MnBr2 (space group Pnnm) was studied in r2SCAN+U+rVV10, averaged at 300 K, where its average effective mass of holes equals 1.19 m₀.

Within r2SCAN, averaged at 300 K, CaMn2Bi2 (space group P21/m, monoclinic) is found to have an average effective mass of holes of 0.50 m₀.

NaTlSe (space group P4/nmm, tetragonal) was studied in r2SCAN, averaged at 300 K, where its average effective mass of holes equals 0.82 m₀.

Within r2SCAN, averaged at 300 K, SrCa(TeO3)2 (space group P21/c, monoclinic) is found to have an average effective mass of holes of 1.50 m₀.

CsHgBO3 (space group P213, cubic) was studied in a calculation of effective masses (r2SCAN on HSE06's structure, without spin-orbit coupling), where its average effective mass of holes equals 3.69 m₀, its electron density-of-states effective mass equals 0.34 m₀, its electron effective mass in the lightest direction equals 0.35 m₀, its electron effective mass in the heaviest direction equals 0.35 m₀, its splitting between the lowest and next conduction bands at the conduction band minimum equals 2.90 eV and its valence-band DOS effective mass equals 13.30 m₀.

Within r2SCAN+rVV10, averaged at 300 K, SiTeSe (space group I212121) is found to have an average effective mass of holes of 1.00 m₀.

Within r2SCAN+rVV10, averaged at 300 K, antifluorite Rb2Te (space group Fm-3m) is found to have an average effective mass of holes of 8.60 m₀.

TlBa2TaO6 (space group Fm-3m, cubic) was studied in r2SCAN, averaged at 300 K, where its average effective mass of holes equals 0.77 m₀.

LiCuHfSe3 (space group Cmc21) was studied in r2SCAN, averaged at 300 K, where its average effective mass of holes equals 1.18 m₀.

Within a calculation of effective masses (r2SCAN on HSE06's structure, without spin-orbit coupling), Hg2P3Cl (space group C2/c, monoclinic) is found to have an average effective mass of holes of 0.60 m₀, an electron density-of-states effective mass of 0.56 m₀, an electron effective mass in the lightest direction of 0.29 m₀, an electron effective mass in the heaviest direction of 0.44 m₀, a splitting between the lowest and next conduction bands at the conduction band minimum of 1.01 eV and a valence-band DOS effective mass of 0.91 m₀.

SrMg2N2 (space group P63/mmc, hexagonal) was studied in r2SCAN+rVV10, averaged at 300 K, where its average effective mass of holes equals 0.82 m₀.

MgIn2Se4 (space group Imma) was studied in r2SCAN+rVV10, averaged at 300 K, where its average effective mass of holes equals 1.04 m₀.

Within r2SCAN+rVV10, averaged at 300 K, MgHfN2 (space group I41/amd, tetragonal) is found to have an average effective mass of holes of 0.63 m₀.

MgCdSn2O6 (space group R3) was studied in a calculation of effective masses (r2SCAN on HSE06's structure, without spin-orbit coupling), where its average effective mass of holes equals 3.83 m₀, its electron density-of-states effective mass equals 0.26 m₀, its electron effective mass in the lightest direction equals 0.26 m₀, its electron effective mass in the heaviest direction equals 0.26 m₀, its splitting between the lowest and next conduction bands at the conduction band minimum equals 3.97 eV and its valence-band DOS effective mass equals 6.33 m₀.

Within a calculation of effective masses (r2SCAN on HSE06's structure, without spin-orbit coupling), Mg2ZnAs2 (space group P3m1) is found to have an average effective mass of holes of 0.38 m₀, an electron density-of-states effective mass of 0.83 m₀, an electron effective mass in the lightest direction of 0.23 m₀, an electron effective mass in the heaviest direction of 0.23 m₀, a splitting between the lowest and next conduction bands at the conduction band minimum of 1.42 eV and a valence-band DOS effective mass of 0.67 m₀.

Within r2SCAN, averaged at 300 K, LiBa2Fe2N3 (space group C2/c) is found to have an average effective mass of holes of 0.95 m₀.